First-principles data

Within AM05+U+SOC, ZrMn2O6 in P-31m (remark: not the ground state) is found to have a highest spin moment of any atom of 3.049 Bohr magnetons and a largest absolute orbital contribution to an atom's magnetic moment of 0.020 Bohr magnetons.
ordered SnTe0.2S0.8 in C2/m was studied in HSE06 + spin-orbit coupling, where its undoped conductivity-to-relaxation-time ratio in the third most conductive principal direction at 600 K equals 3.5 ×10¹⁸ per Ω m s and its undoped conductivity-to-relaxation-time ratio in the third most conductive principal direction at 900 K equals 6.8 ×10¹⁸ per Ω m s.